MACE-MPA-0 (machine-learned potential) gives Th2SiGeSe2 (Immm) (remark: doubtful: the cell and its end members may not have kept one structure) a mixing enthalpy with respect to I4/mmm ThSiSe and I4/mmm ThGeSe of -0.181 meV per atom.